Computed values

## orthorhombic Ca3Zn8Al3 (Immm)
DFT-r2SCAN results
energy above hull: 21 meV/atom
cohesive energy: 2.35 eV/atom
states at Fermi level: 0.36 per eV per atom
unenhanced Sommerfeld coefficient: 11.9 mJ/(mol K²)
density: 4.64 g/cm³

## tetragonal HfCo2Zn (P4/mmm)
DFT-r2SCAN results
energy above hull: 15 meV/atom
cohesive energy: 4.55 eV/atom
states at Fermi level: 0.28 per eV per atom
unenhanced Sommerfeld coefficient: 2.64 mJ/(mol K²)
density: 10.88 g/cm³
formation energy with spin-orbit coupling: -0.238 eV/atom

## orthorhombic La4Bi2AsS (Imma)
r2SCAN+rVV10 results
energy above hull: 48 meV/atom
cohesive energy: 5.21 eV/atom
states at Fermi level: 0.36 per eV per atom
unenhanced Sommerfeld coefficient: 6.80 mJ/(mol K²)
density: 7.09 g/cm³
formation energy with spin-orbit coupling: -1.689 eV/atom

## tetragonal Sr2LaAg (P4mm)
DFT-r2SCAN results
energy above hull: 58 meV/atom
cohesive energy: 2.69 eV/atom
states at Fermi level: 0.80 per eV per atom
unenhanced Sommerfeld coefficient: 7.56 mJ/(mol K²)
density: 4.41 g/cm³

## orthorhombic LuFe5P3 (Pnma)
DFT-r2SCAN results
energy above hull: 11 meV/atom
cohesive energy: 4.81 eV/atom
states at Fermi level: 0.46 per eV per atom
unenhanced Sommerfeld coefficient: 9.72 mJ/(mol K²)
density: 7.78 g/cm³

## monoclinic KTl2TcBr8 (P2/m)
r2SCAN+rVV10 results
energy above hull: 100 meV/atom
cohesive energy: 2.88 eV/atom
states at Fermi level: 0.29 per eV per atom
unenhanced Sommerfeld coefficient: 8.3 mJ/(mol K²)
density: 5.03 g/cm³
formation energy with spin-orbit coupling: -0.840 eV/atom

## YPd4CuIn2 (R-3m)
DFT-r2SCAN results
energy above hull: 53 meV/atom
cohesive energy: 4.26 eV/atom
states at Fermi level: 0.39 per eV per atom
unenhanced Sommerfeld coefficient: 7.44 mJ/(mol K²)
density: 9.64 g/cm³

## hexagonal HfTa6Sn6 (P6/mmm)
DFT-r2SCAN results
energy above hull: 1 meV/atom
cohesive energy: 5.78 eV/atom
states at Fermi level: 0.39 per eV per atom
unenhanced Sommerfeld coefficient: 12.0 mJ/(mol K²)
density: 12.19 g/cm³
formation energy with spin-orbit coupling: -0.121 eV/atom

## orthorhombic Sc5Sb2As (Pnma)
DFT-r2SCAN results
energy above hull: 0.0 meV/atom
cohesive energy: 4.61 eV/atom
states at Fermi level: 0.73 per eV per atom
unenhanced Sommerfeld coefficient: 13.84 mJ/(mol K²)
density: 5.12 g/cm³
formation energy with spin-orbit coupling: -1.094 eV/atom

## LaNi2Cu10 (Fmmm)
DFT-r2SCAN results
energy above hull: 43 meV/atom
cohesive energy: 4.07 eV/atom
states at Fermi level: 0.51 per eV per atom
unenhanced Sommerfeld coefficient: 15.7 mJ/(mol K²)
density: 8.69 g/cm³

## tetragonal SrZnGa3 (I4mm)
DFT-r2SCAN results
energy above hull: 4 meV/atom
cohesive energy: 2.81 eV/atom
states at Fermi level: 0.30 per eV per atom
unenhanced Sommerfeld coefficient: 3.50 mJ/(mol K²)
density: 5.89 g/cm³

## monoclinic Hf4VSn (C2/c)
DFT-r2SCAN results
energy above hull: 115 meV/atom
cohesive energy: 5.65 eV/atom
states at Fermi level: 0.99 per eV per atom
unenhanced Sommerfeld coefficient: 14.04 mJ/(mol K²)
density: 11.48 g/cm³
formation energy with spin-orbit coupling: -0.093 eV/atom

## Nb5Ge3 (I4/mcm)
DFT-r2SCAN results
energy above hull: 13 meV/atom
cohesive energy: 6.02 eV/atom
states at Fermi level: 0.45 per eV per atom
unenhanced Sommerfeld coefficient: 8.48 mJ/(mol K²)
density: 8.50 g/cm³
observed: density 8.55 g/cm³ (W5Si3 type, X-ray density)

## hcp Al (P63/mmc)
DFT-r2SCAN results
energy above hull: 39 meV/atom
cohesive energy: 3.55 eV/atom
states at Fermi level: 0.39 per eV per atom
unenhanced Sommerfeld coefficient: 0.91 mJ/(mol K²)
density: 2.80 g/cm³
observed: Al (Fm-3m): cohesive energy 75 kcal/mol, or 3.25 eV per atom (298 K); Al (fcc, Fm-3m): density 2.702 g/cm³ (293 K); Al (phase not stated): Sommerfeld coefficient 1.35 mJ/(mol K²) (normal state in 300 Oe field, low-temperature specific heat)

## AgMnTe4 (C2/m)
r2SCAN+rVV10 results
energy above hull: 45 meV/atom
cohesive energy: 2.96 eV/atom
states at Fermi level: 0.38 per eV per atom
unenhanced Sommerfeld coefficient: 5.40 mJ/(mol K²)
density: 6.82 g/cm³
formation energy with spin-orbit coupling: -0.180 eV/atom

## Rb3ZrF8 (I-42m)
DFT-r2SCAN results
energy above hull: 50 meV/atom
cohesive energy: 4.47 eV/atom
states at Fermi level: 0.83 per eV per atom
unenhanced Sommerfeld coefficient: 23.6 mJ/(mol K²)
density: 3.87 g/cm³